{"formula": "Mg2Nb2MoO8", "sg": "C2/c", "xc": "r²SCAN+U", "size of the Nb NMR quadrupolar coupling C_Q [MHz]": 41.8, "highest zero-field quadrupole resonance frequency of the Nb nuclei [MHz]": 6.87, "principal EFG component V_zz at the Mo site [×10²¹ V/m²]": 1.84, "asymmetry parameter of the electric field gradient at Mo": 0.20, "size of the Mo NMR quadrupolar coupling C_Q [MHz]": 0.979, "highest zero-field quadrupole resonance frequency of the Mo nuclei [MHz]": 0.291}
{"formula": "Li8TaO6", "sg": "P-1", "xc": "DFT (r2SCAN)", "E_f [eV/atom]": -2.19}
{"formula": "HfNbFe3Cu", "sg": "R3m", "xc": "DFT (r2SCAN)", "B_0 [GPa]": 161}
{"formula": "SrPdO2", "sg": "Cmcm", "xc": "hybrid DFT (HSE06)", "calculated E_gap [eV]": 2.39}
{"formula": "BaMgZnIn2", "sg": "I-4m2", "xc": "DFT (r2SCAN)", "Mg–In nearest-neighbor distance [angstrom]": 2.86, "Zn–In nearest-neighbor distance [angstrom]": 2.86, "Ba–In nearest-neighbor distance [angstrom]": 3.69}
{"formula": "farringtonite (Mg3(PO4)2)", "case": "T = 600 K", "xc": "DFT (r2SCAN)", "phonon frequency below which 50% of the heat is carried for a grain size of 100 nm [cm-1]": 95, "phonon frequency below which 90% of the heat is carried for a grain size of 100 nm [cm-1]": 235}
{"formula": "Y12Pd5In", "sg": "Immm", "xc": "DFT (r2SCAN)", "D(E_F) [per eV per atom]": 0.79}
{"formula": "Mg6TlIn3", "sg": "P2_1/m", "case": "wavelength: 1240, thickness: 10", "xc": "r²SCAN, for the best-conducting or the mean polarisation", "first plasmon energy E_p (best-conducting or mean polarisation) [eV]": 11.24}